DFT results

hexagonal SrPd5(10-10)/hexagonal Pt2Ge(10-10) interface; r2SCAN+rVV10; ideal work of separation 3.17 J m-2; closest atomic contact across the interface 2.34 Å; contact potential difference Φ(SrPd5) − Φ(Pt2Ge) 0.19 eV